First-principles data

At the DFT-r2SCAN level, SnGeC2 (Cmmm, No. 65) shows a unit cell volume of 233.6 Å³ and a number of formula units Z of 4.
At the DFT-r2SCAN level, N-Nb2O5 (C2/m) shows a unit cell volume (Z = 16) of 1584 Å³.
According to DFT-PBE, orthorhombic palladium diselenide has a unit cell volume of 246.3 Å³, a number of formula units Z of 4 and a volume per atom of 20.52 Å³.
At the DFT-r2SCAN level, ZnCdLi2P2 (R3m, No. 160) shows a unit cell volume (hexagonal axes) of 309.1 Å³ and a number of formula units Z of 3.
At the PET-OMat-S (machine-learned potential) level, Al4InN2P3 (R3m, No. 160) shows a unit cell volume (hexagonal axes) of 528.2 Å³ and a number of formula units Z of 3.
At the DFT-PBE level, Zn3Mg5S6SeTe (Cm, No. 8) shows a unit cell volume of 771.0 Å³ and a number of formula units Z of 2.
At the DFT-HSE06 level, Al4AuNi7 (Pm, No. 6) shows a unit cell volume of 142.6 Å³, a number of atoms in the cell of 12 and a volume per atom of 11.88 Å³.
At the SCAN level, AlYPAs (R3m, No. 160) shows a unit cell volume (hexagonal axes, 12 atoms) of 322.1 Å³.
At the GFN1-xTB (tight binding) level, zirconium disulphide (ZrS2) (I4_1/amd, No. 141) (remark: doubtful: it relaxed to a cell whose proportions differ from the given one's by over 8%) shows a unit cell volume (Z = 4) of 287.5 Å³ and a volume per atom of 23.96 Å³.
According to mBEEF, HfSnO3 (R3m, No. 160) has a unit cell volume (hexagonal axes) of 213.7 Å³ and a number of atoms in the cell of 15.
According to DFT-PBEsol, TiFe (Pm-3m) has a unit cell volume (2 atoms) of 24.74 Å³.
According to PET-MAD-S 1.6 (machine-learned potential), W2Nb (Fd-3m, No. 227) has a unit cell volume of 414.5 Å³, a number of formula units Z of 8 and a volume per atom of 17.27 Å³.